Calculated properties

YAl3O6 (yttrium aluminum oxide) [C2/c] was studied in DFT-r2SCAN, where its elastic constant C44 equals 113 GPa, its elastic constant C55 equals 72.4 GPa, its elastic constant C66 equals 88.0 GPa, its elastic constant C15 equals 23.2 GPa, its elastic constant C25 equals 14.0 GPa and its elastic constant C35 equals -9.1 GPa.
Within DFT-r2SCAN, Hf4NbC4 (hafnium niobium carbide) [I4/m] is found to have an elastic constant C16 of 2.4 GPa.
CrSn2V3(PO4)6 [P1] was studied in r2SCAN+U, where its elastic constant C11 equals 101 GPa, its elastic constant C12 equals 10.4 GPa, its elastic constant C13 equals 44.4 GPa, its elastic constant C22 equals 96.9 GPa, its elastic constant C23 equals 39.0 GPa and its elastic constant C33 equals 123 GPa.
Within DFT-r2SCAN, the Mn-Ga compound MnGa [I4_1/amd] is found to have an elastic constant C11 of 159 GPa, an elastic constant C12 of 126 GPa, an elastic constant C13 of 54.0 GPa, an elastic constant C33 of 203 GPa, an elastic constant C44 of 77.2 GPa and an elastic constant C66 of 121 GPa.
Within DFT-r2SCAN, Sc4Pd2ZnIn [R-3m] is found to have an elastic constant C11 of 151 GPa, an elastic constant C12 of 78.2 GPa, an elastic constant C13 of 64.8 GPa, an elastic constant C33 of 158 GPa, an elastic constant C44 of 29.7 GPa and an elastic constant C14 of -10.1 GPa.
Within DFT-r2SCAN, HfCu6Si2 (hafnium copper silicide) [P4/mmm] is found to have an elastic constant C11 of 210 GPa, an elastic constant C12 of 118 GPa, an elastic constant C13 of 146 GPa, an elastic constant C33 of 201 GPa, an elastic constant C44 of 86.7 GPa and an elastic constant C66 of 76.8 GPa.
Sc3Au4In [P4/mmm] was studied in DFT-r2SCAN, where its elastic constant C11 equals 161 GPa, its elastic constant C12 equals 61.3 GPa, its elastic constant C13 equals 106 GPa, its elastic constant C33 equals 132 GPa, its elastic constant C44 equals 50.4 GPa and its elastic constant C66 equals 22.4 GPa.
Ba2PdCu3Ge4 (barium palladium copper germanide) [P-4m2] was studied in DFT-r2SCAN, where its elastic constant C11 equals 121 GPa, its elastic constant C12 equals 33.1 GPa, its elastic constant C13 equals 46.3 GPa, its elastic constant C33 equals 74.9 GPa and its elastic constant C66 equals 25.0 GPa.
LaRuSi3 (lanthanum ruthenium silicide) [I4mm] was studied in DFT-r2SCAN, where its elastic constant C11 equals 199 GPa, its elastic constant C12 equals 70.1 GPa, its elastic constant C13 equals 82.7 GPa, its elastic constant C33 equals 215 GPa, its elastic constant C44 equals 68.5 GPa and its elastic constant C66 equals 65.7 GPa.
Within DFT-r2SCAN, the Mn-Au-Zn compound MnAu5Zn6 [Immm] is found to have an elastic constant C11 of 152 GPa, an elastic constant C12 of 116 GPa, an elastic constant C13 of 95.7 GPa, an elastic constant C22 of 141 GPa, an elastic constant C23 of 116 GPa and an elastic constant C33 of 155 GPa.
Within DFT-r2SCAN, CaLa9Y2 [P4/mmm] is found to have an elastic constant C11 of 40.9 GPa, an elastic constant C12 of 17.2 GPa, an elastic constant C13 of 17.0 GPa, an elastic constant C33 of 42.2 GPa, an elastic constant C44 of 26.1 GPa and an elastic constant C66 of 27.2 GPa.
the Sc-Ag-Al compound Sc3Ag4Al4 [Immm] was studied in DFT-r2SCAN, where its elastic constant C44 equals 60.6 GPa, its elastic constant C55 equals 53.4 GPa and its elastic constant C66 equals 57.3 GPa.
InPS4 [P-1] was studied in r2SCAN+rVV10, where its elastic constant C24 equals 4.2 GPa, its elastic constant C25 equals -0.5 GPa, its elastic constant C26 equals -2.4 GPa, its elastic constant C34 equals 3.1 GPa, its elastic constant C35 equals 0.8 GPa and its elastic constant C36 equals -0.2 GPa.
Ti2N2S [P-3m1] was studied in DFT-r2SCAN, where its elastic constant C11 equals 297 GPa, its elastic constant C12 equals 143 GPa, its elastic constant C13 equals 113 GPa, its elastic constant C33 equals 299 GPa, its elastic constant C44 equals 106 GPa and its elastic constant C14 equals 30.8 GPa.
Within DFT-r2SCAN, the Pd-Pt-Zn compound Pd3Pt12Zn [P4/mmm] is found to have an elastic constant C11 of 306 GPa, an elastic constant C12 of 214 GPa, an elastic constant C13 of 215 GPa, an elastic constant C33 of 312 GPa, an elastic constant C44 of 82.4 GPa and an elastic constant C66 of 91.1 GPa.
La2BaGe2S8 [Cc] was studied in r2SCAN+rVV10, where its elastic constant C44 equals 12.8 GPa, its elastic constant C55 equals 11.0 GPa, its elastic constant C66 equals 13.9 GPa, its elastic constant C15 equals 3.2 GPa, its elastic constant C25 equals 0.7 GPa and its elastic constant C35 equals 1.2 GPa.